Simulation summary

When BaSrZrNbO$_{6}$ (F$\bar{4}$3m, #216) is calculated with r2SCAN meta-GGA, the cell volume (40 atoms) is 560.9 Å³. We ran r2SCAN meta-GGA on Nb$_{4}$InAlC$_{2}$ (Amm2, #38) and found that its cell volume is 242.9 Å³ and its number of atoms in the cell is 16. We ran r2SCAN+U+rVV10 on vanadium pentoxide (C2/m, #12) and found that its cell volume is 363.7 Å³ and its number of atoms in the cell is 28. We ran GGA-PBEsol on ordered Mg$_{0.4}$Cd$_{0.6}$Se (I$\bar{4}$m2, #119) and found that its cell volume (20 atoms) is 547.4 Å³ and its volume per atom is 27.37 Å³. We ran GGA-PBE on Cr$_{3}$B$_{4}$ (Immm, #71) and found that its cell volume is 111.6 Å³ and its number of formula units Z is 2. We ran sX-LDA on BiAsSe$_{3}$ (R3m, #160) and found that its cell volume (hexagonal axes, Z = 3) is 369.4 Å³ and its volume per atom is 24.63 Å³. When inverse Heusler Mn$_{2}$CoSi is calculated with r2SCAN meta-GGA (remark: doubtful), the cell volume (16 atoms) is 179.5 Å³. When CsRbPb$_{2}$I$_{6}$ (P4/mmm, #123) is calculated with PET-OMat-S+D3(BJ) (machine-learned potential), the cell volume is 496.6 Å³, the number of formula units Z is 1 and the volume per atom is 49.66 Å³. When Ca$_{2}$LaPt$_{2}$ (I4/mmm, #139) is calculated with GGA-PBEsol, the cell volume (10 atoms) is 247.3 Å³. When Ba16PtW7O40 (Cm) is calculated with HSE06 hybrid DFT, the cell volume (Z = 2) is 1965 Å³. When Ta2Al (P63/mmc) is calculated with DFT-LDA, the cell volume (Z = 2) is 98.64 Å³. We ran r2SCAN meta-GGA on MgZr$_{2}$Au$_{2}$ (P4/mbm, #127) and found that its cell volume (10 atoms) is 205.4 Å³ and its volume per atom is 20.54 Å³. We ran SevenNet-0 (machine-learned potential) on BaCaRu2O6 (P3m1) and found that its cell volume (10 atoms) is 149.9 Å³. We ran GGA-PBEsol on ordered CsCl$_{0.25}$Br$_{0.75}$ (Pm$\bar{3}$m, #221) and found that its cell volume (8 atoms) is 362.3 Å³. We ran GGA-PBEsol on Sc$_{2}$Mg$_{3}$Cd$_{3}$ (R3m, #160) and found that its cell volume (hexagonal axes) is 495.4 Å³, its number of formula units Z is 3 and its volume per atom is 20.64 Å³. We ran r2SCAN+U on Ag$_{3}$Cr$_{2}$F$_{12}$ (P$\bar{3}$, #147) and found that its cell volume (Z = 1) is 351.0 Å³ and its volume per atom is 20.65 Å³. We ran SOGGA11 on MnPt$_{2}$Ni$_{9}$ (P$\bar{3}$m1, #164) and found that its cell volume (12 atoms) is 151.7 Å³. When Sb$_{2}$Ti$_{4}$O$_{11}$ (C2/m, #12) is calculated with HSE06 hybrid DFT, the cell volume (34 atoms) is 408.7 Å³ and the volume per atom is 12.02 Å³. When ZrTa$_{2}$ReOs$_{2}$ (Pmma, #51) is calculated with r2SCAN meta-GGA, the cell volume (12 atoms) is 198.0 Å³. When InSH (Pm, #6) is calculated with HSE06+D3, the cell volume is 135.7 Å³ and the number of atoms in the cell is 6. We ran r2SCAN meta-GGA on Rb$_{2}$TiCl$_{4}$Br$_{2}$ (I4/mmm, #139) and found that its cell volume is 532.7 Å³ and its number of atoms in the cell is 18. When BaNiZnAs2 (I-4m2) is calculated with r2SCAN meta-GGA, the cell volume is 212.2 Å³ and the number of atoms in the cell is 10. When NdNiSi (I4$_{1}$md, #109) is calculated with r2SCAN meta-GGA, the cell volume is 233.4 Å³, the number of formula units Z is 4 and the volume per atom is 19.45 Å³. When Zn2SnTe4 (Fmm2) is calculated with GGA-PBEsol, the cell volume (Z = 4) is 866.9 Å³ and the volume per atom is 30.96 Å³. When Tl$_{2}$PbGe$_{2}$Te$_{4}$ (C2/m, #12) is calculated with GGA-PBEsol, the cell volume is 547.5 Å³ and the number of atoms in the cell is 18. When ScCo$_{4}$Si$_{2}$ (P4$_{2}$/mnm, #136) is calculated with GGA-PBE, the cell volume (14 atoms) is 174.6 Å³. We ran r2SCAN meta-GGA on HfTi$_{3}$Cr$_{2}$Ir$_{2}$ (I4mm, #107) and found that its cell volume is 237.4 Å³ and its number of formula units Z is 2. When silicon hexaboride (R$\bar{3}$m, #166) is calculated with GGA-PBEsol, the cell volume (hexagonal axes, 42 atoms) is 385.1 Å³. We ran PBE+D3 on In$_{4}$B$_{4}$As$_{3}$Bi$_{5}$ (Pmm2, #25) and found that its cell volume is 413.5 Å³, its number of atoms in the cell is 16 and its volume per atom is 25.84 Å³. When Pb$_{7}$Ge$_{2}$Te$_{10}$ (R$\bar{3}$m, #166) is calculated with r2SCAN meta-GGA, the cell volume (hexagonal axes) is 1895 Å³ and the number of atoms in the cell is 57. When InY4Zn2Al (R-3m) is calculated with HISS, the cell volume (hexagonal axes) is 575.9 Å³ and the number of formula units Z is 3. We ran r2SCAN+rVV10 on gadolinium monochloride (P$\bar{3}$m1, #164) and found that its cell volume is 225.6 Å³ and its number of atoms in the cell is 8.